First-principles data

L11 NiCu by PBEsol => magnetic moment 0.00 μB per formula unit